| formula | symmetry | system | method | remark | result |
|---|---|---|---|---|---|
| AgBiF6Rb2 | Fm-3m | - | r2SCAN+rVV10 | - | volume per atom 19 Å3/atom |
| Al2GaInO6 | R3 | - | PBE | doubtful | directionally averaged hole effective mass (harmonic mean) 2.049 m_e |
| NiPdSi | P31m | neutral V_Si (next to 6 Ni and 3 Pd), 27-atom cell, from the pure elements | AM05 | doubtful: it includes the strain energy of another functional's geometry | ΔEf 4.1 eV |
| cubic perovskite F3MgRb | Pm-3m | - | PBEsol | - | lowest Γ-point phonon frequency excluding acoustic modes (imaginary reported as negative) 144.5 1/cm; directionally averaged lattice thermal conductivity κL at 300 K 4.954 W/m-K; isotropic average of the lattice thermal conductivity tensor at 300 K in the absence of isotopic disorder 5.001 W/m-K |
| Ga3P2Si5 | R-3m | no spin | r2SCAN | - | ρ_calc 3.33 g/cm3; E_coh 4.04 eV atom⁻¹; Fermi-level density of states 0.109 per eV per atom |
| Lu7Te | Cmcm | - | r2SCAN+rVV10 | - | largest principal value of ωp 3.07 eV; ratio of the highest to the intermediate plasma energy ħω_p 2.4 |
| FNiPYb | P4/nmm | - | PBEsol | - | electron-phonon resistivity at 300 K 33 uOhm cm |
| AlMoCl6 | C2/m | - | r2SCAN+rVV10 | - | ρ_calc 3.09 g/cm3; decomposition energy (negative if stable) 1 meV per atom; E_coh 3.76 eV atom⁻¹ |
| Li3Be2I7 | C2/m | - | r2SCAN+rVV10 | - | volume per atom 31 Å3/atom |
| CaMg2Sb2 | P-3m1 | -1.5% biaxial strain in the (0001) plane | PBEsol+D3(BJ) | - | directionally averaged hole effective mass (harmonic mean) 0.232 m_e; total energy per atom referenced to zero strain 4.045 meV per atom; average in-plane stress (σxx + σyy)/2 (tensile > 0) -1.658 GPa |
| Au3Pd | Pm-3m | on the lattice of Au3Cu | PBEsol | - | electron-phonon coupling parameter 0.097; electronic MFP λe (T = 300 K) 49.36 nm |
| Cd3Cl16HgLi8 | Pmmm | - | r2SCAN+rVV10 | - | formation enthalpy -1.7 eV atom⁻¹ |